Computed values

cubic boron nitride, under biaxial strain of -4.5% in the (001) plane | PBEsol | bulk modulus 496 GPa [experiment: unstrained BN (zinc blende, F-43m): bulk modulus = 400 GPa (300 K, adiabatic, derived from elastic constants)]